crystal	space group	theory	result
Hf2MoB6	P6/mmm	DFT-r2SCAN	magnetic moment at the Mo site 0.44 μB
Cr$_{2}$MnSbO$_{8}$	Cmmm, no. 65	r2SCAN+U	magnetic moment at the Mn site -2.47 μB; magnetic moment at the Cr site 2.14 μB
TiCeO$_{3}$Br	C2/m, no. 12	r2SCAN+U	magnetic moment at the Ce site 0.92 μB
montroseite VO$_{2}$H	-	r2SCAN+U	magnetic moment at the V site 1.53 μB
Zn$_{2}$Ni$_{2}$Ca$_{3}$P$_{4}$	P$\bar{3}$m1, no. 164	DFT-r2SCAN	magnetic moment at the Ni site 0.21 μB
Y4Mg3Co	P4/mmm	DFT-r2SCAN	magnetic moment at the Co site 1.59 μB
CuPb$_{3}$Ge$_{5}$O$_{14}$	C2/c, no. 15	DFT-r2SCAN	magnetic moment at the Cu site 0.68 μB
Co$_{9}$Zr$_{2}$La	R$\bar{3}$m, no. 166	DFT-r2SCAN	magnetic moment at the La site -0.23 μB; magnetic moment at the Zr site -0.43 μB
IrGdCl$_{6}$	C2, no. 5	r2SCAN+rVV10	magnetic moment at the Gd site 6.93 μB
Ga$_{2}$Cr$_{3}$NbC$_{2}$	P3m1, no. 156	DFT-r2SCAN	magnetic moment at the Nb site -0.09 μB
KGaPu2Cl8	P2/m	r2SCAN+rVV10	magnetic moment at the Pu site 4.79 μB
Rh$_{4}$NiLa$_{2}$P$_{3}$	P$\bar{4}$m2, no. 115	DFT-r2SCAN	magnetic moment at the Ni site 0.61 μB